formula; space group; case; theory; result
orthorhombic ordered Hf₀.₇₅Ti₀.₂₅N; Cmmm, #65; double counting: following, bands: pbesol, kelvin: 600; PBEsol+DMFT at 600 K; spectral weight on magnetic ions normalised to the total at the poorer edge of the DMFT energy gap, assigned 0 if there is no gap or a broad band sets it 0.00 %
Li2FeSiO4; P21/c; -; PBEsol+DMFT at 600 K; spectral weight on magnetic ions normalised to the total at the poorer edge of the DMFT energy gap, assigned 0 if there is no gap or a broad band sets it 0.00 %
rhombohedral Rb₆Ti₇Te₁₄; R3̄, #148; double counting: fixed, bands: r2scan, kelvin: 600; r2SCAN+DMFT at 600 K with a fixed double counting; spectral weight on magnetic ions normalised to the total at the poorer edge of the DMFT energy gap, assigned 0 if there is no gap or a broad band sets it 0.00 %
monoclinic TiNb₂C₂; C2/c, #15; -; r2SCAN+DMFT at 600 K with a fixed double counting; spectral weight on magnetic ions normalised to the total at the poorer edge of the DMFT energy gap, assigned 0 if there is no gap or a broad band sets it 0.00 %
hexagonal SrNi₅; P6/mmm, #191; double counting: fixed, kelvin: 600; r2SCAN+DMFT at 600 K with a fixed double counting; spectral weight on magnetic ions normalised to the total at the poorer edge of the DMFT energy gap, assigned 0 if there is no gap or a broad band sets it 0.00 %
perovskite MnVO₃; Pnma, #62; -; r2SCAN+DMFT at 600 K; spectral weight on magnetic ions normalised to the total at the poorer edge of the DMFT energy gap, assigned 0 if there is no gap or a broad band sets it 0.00 %
monoclinic MnFe₄Ge₃; Pm, #6; double counting: fixed, bands: pbesol, kelvin: 600; PBEsol+DMFT at 600 K with a fixed double counting; "spectral weight on magnetic ions normalised to the total at the poorer edge of the DMFT energy gap, assigned 0 if there is no gap or a broad band sets it 0.00 %; mean persistent Mn moment (DMFT) 3.10 μ_B"
trigonal Lu₆MnCo₉Si₂; P3̄m1, #164; j: 0.7, double counting: fixed, bands: pbesol, kelvin: 600; PBEsol+DMFT at 600 K with J = 0.7 eV and a fixed double counting; spectral weight on magnetic ions normalised to the total at the poorer edge of the DMFT energy gap, assigned 0 if there is no gap or a broad band sets it 0.00 %
cubic W₇Mo₈Co; Pm3̄m, #221; -; PBEsol+DMFT at 600 K with a fixed double counting; spectral weight on magnetic ions normalised to the total at the poorer edge of the DMFT energy gap, assigned 0 if there is no gap or a broad band sets it 0.00 %
monoclinic Ta₃WMo; C2/m, #12; -; PBEsol+DMFT at 600 K with a fixed double counting; spectral weight on magnetic ions normalised to the total at the poorer edge of the DMFT energy gap, assigned 0 if there is no gap or a broad band sets it 0.00 %
orthorhombic CoTi₂O₅; Cmcm, #63; -; PBEsol+DMFT at 600 K; spectral weight on magnetic ions normalised to the total at the poorer edge of the DMFT energy gap, assigned 0 if there is no gap or a broad band sets it 2 %
tetragonal Mn₂Fe₅Al; I4/mmm, #139; -; PBEsol+DMFT at 600 K with a fixed double counting; "spectral weight on magnetic ions normalised to the total at the poorer edge of the DMFT energy gap, assigned 0 if there is no gap or a broad band sets it 0.00 %; mean persistent Fe moment (DMFT) 1.66 μ_B"